First-principles data

tetragonal Ni2TiW (P4/mmm)
functional: DFT-PBEsol
unit-cell volume: 51.42 Å³
number of atoms in the cell: 4
volume per atom: 12.85 Å³

Ga3AlN2As2 (Cmm2)
functional: MACE-MPA-0 (machine-learned potential)
remark: doubtful: it relaxed to a cell whose proportions differ from the given one's by over 8%
unit-cell volume: 265.7 Å³
number of formula units Z: 2

TiCu2Al3 (P4/mmm)
functional: vdW-DF-cx
unit-cell volume (6 atoms): 83.90 Å³
volume per atom: 13.98 Å³

rhombohedral ordered In0.4Ga0.6As0.6Sb0.4 (R3m)
functional: DFT-PBEsol
unit-cell volume (hexagonal axes): 818.8 Å³
number of atoms in the cell: 30

tetragonal AlBa2In3Mg4 (P-4m2)
functional: DFT-r2SCAN
unit-cell volume: 293.0 Å³
number of formula units Z: 1

trigonal BInSb2 (P3m1)
functional: BEEF-vdW
unit-cell volume (Z = 1): 108.2 Å³

trigonal CGe3 (P3m1)
functional: DFT-PBE
unit-cell volume (8 atoms): 155.2 Å³

Heusler Co2FeGe (Fm-3m)
functional: DFT-r2SCAN
unit-cell volume (16 atoms): 185.3 Å³